Formula; Space group; Method; Result
Ti2W5; R-3m; r²SCAN; "N_3d(E_F) of Ti in states/(eV·Ti atom) 0.96; N_5d(E_F) of W in states/(eV·W atom) 0.53"
La2Pd8Sb; Amm2; r²SCAN; "N_5d(E_F) of La in states/(eV·La atom) 0.30; N_4f(E_F) of La in states/(eV·La atom) 0.043; N_4d(E_F) of Pd in states/(eV·Pd atom) 0.25; N_5s(E_F) of Sb in states/(eV·Sb atom) 0.034; N_5p(E_F) of Sb in states/(eV·Sb atom) 0.49"
CaNi2AsN; Cmcm; r²SCAN; "N_3d(E_F) of Ca in states/(eV·Ca atom) 0.16; N_3d(E_F) of Ni in states/(eV·Ni atom) 0.72; N_4s(E_F) of As in states/(eV·As atom) 0.033; N_4p(E_F) of As in states/(eV·As atom) 0.39; N_2p(E_F) of N in states/(eV·N atom) 0.46"
ScCoAs2; P4/nmm; r²SCAN; "N_3d(E_F) of Sc in states/(eV·Sc atom) 0.62; N_3d(E_F) of Co in states/(eV·Co atom) 0.85; N_4s(E_F) of As in states/(eV·As atom) 0.026; N_4p(E_F) of As in states/(eV·As atom) 0.29"
Sn5Te6; C2/m; r2SCAN+rVV10; "N_5s(E_F) of Sn in states/(eV·Sn atom) 0.23; N_5p(E_F) of Sn in states/(eV·Sn atom) 0.12; N_5s(E_F) of Te in states/(eV·Te atom) 0.014; N_5p(E_F) of Te in states/(eV·Te atom) 0.50"
ZrRhGa4; Cmcm; r²SCAN; "N_4d(E_F) of Zr in states/(eV·Zr atom) 0.75; N_4d(E_F) of Rh in states/(eV·Rh atom) 0.32; N_4s(E_F) of Ga in states/(eV·Ga atom) 0.035; N_4p(E_F) of Ga in states/(eV·Ga atom) 0.18"
PrNi5Sn; P63/mmc; r²SCAN; "N_5d(E_F) of Pr in states/(eV·Pr atom) 0.30; N_3d(E_F) of Ni in states/(eV·Ni atom) 0.67; N_5s(E_F) of Sn in states/(eV·Sn atom) 0.057; N_5p(E_F) of Sn in states/(eV·Sn atom) 0.39"
RhPd4Al5; P4/mmm; r²SCAN; "N_4d(E_F) of Rh in states/(eV·Rh atom) 0.58; N_4d(E_F) of Pd in states/(eV·Pd atom) 0.21; N_3p(E_F) of Al in states/(eV·Al atom) 0.29"
La2Fe2I; P6_3/mmc; r2SCAN+rVV10; "N_5d(E_F) of La in states/(eV·La atom) 0.35; N_4f(E_F) of La in states/(eV·La atom) 0.030; N_3d(E_F) of Fe in states/(eV·Fe atom) 0.38; N_5p(E_F) of I in states/(eV·I atom) 0.013"
Hf4Fe4Ge7; I4/mmm; r²SCAN; "N_5d(E_F) of Hf in states/(eV·Hf atom) 0.61; N_3d(E_F) of Fe in states/(eV·Fe atom) 0.72; N_4s(E_F) of Ge in states/(eV·Ge atom) 0.015; N_4p(E_F) of Ge in states/(eV·Ge atom) 0.12"
La4AsSeS2; P2/m; r2SCAN+rVV10; "N_5d(E_F) of La in states/(eV·La atom) 0.65; N_4f(E_F) of La in states/(eV·La atom) 0.15; N_4s(E_F) of As in states/(eV·As atom) 0.001; N_4p(E_F) of As in states/(eV·As atom) 0.092; N_4p(E_F) of Se in states/(eV·Se atom) 0.064; N_3p(E_F) of S in states/(eV·S atom) 0.048"
La3CoGa3Ge2; P-62m; r²SCAN; N_4p(E_F) of Ge in states/(eV·Ge atom) 0.12